Simulation summary

PBEsol with the coupling to phonons predicts that LaRhH3 (Pm-3m) has a Sommerfeld coefficient of 5.95 mJ/(mol K²). PBEsol with the coupling to phonons gives Ra4Hg (I4/m) a Sommerfeld coefficient of 24.77 mJ/(mol K²).